C14H14N2NiO5S2 (space group P-1) by r2SCAN+rVV10 => volume 10.0 Å³ per atom
Al25Cu6Co21Ge2 (space group R-3m) by DFT-r2SCAN (remark: the magnetic order is undecided) => largest atomic moment 0.96 μB, magnetisation 0.24 T, size of the spin polarisation at Fermi level 9 %
TiRbSbO4 (space group P2_1/m), antimony-121 Mössbauer spectra by DFT-r2SCAN => isomer shift against InSb (Sb) -2.41 mm/s, quadrupole coupling (Sb) 14.65 mm/s, field gradient Vzz (Sb) -33.4 ×10²¹ V/m², field gradient's asymmetry (Sb) 0.15
AlGa2Sc2 (space group P4/mbm) by DFT-r2SCAN (remark: metallic, and in good metals electrons carry most of the heat) => bulk over shear modulus 1.41, longitudinal sound speed 6.20 km/s, transverse sound speed 3.74 km/s, mean sound speed 4.14 km/s, Debye temperature 465 K, minimum lattice thermal conductivity 1.1 W/(m K)
A15 V3Ge by B3LYP => net magnetic moment 0.30 μB per atom
ZnPd3Ba2Ge4 (space group P-4m2) by DFT-r2SCAN => unscreened plasma energy of free electrons 4.47 eV, least unscreened plasma energy over polarisations 3.15 eV, lowest plasmon 12.19 eV, plasmonic quality −ε1/ε2 at 633 nm 0.51, sunlight absorbed by an opaque piece 39 %, daylight through a 10 nm film 38 %
a-GeSbS (atomic ratio Ge:Sb:S = 8:24:68) by r2SCAN+rVV10 (remark: a learned potential made the glass) => harmonic heat capacity (500 K) 0.423 J/(g K), harmonic heat capacity (600 K) 0.428 J/(g K)
NaMnPaN3 (space group C2/m) by r2SCAN shifted to the HSE06 gap => refractive index at long wavelengths 2.94, electronic permittivity 8.62, refractive index at 589 nm 3.38, birefringence at long wavelengths 0.539, birefringence at 589 nm 0.880, onset of direct absorption at 1 per μm 1.53 eV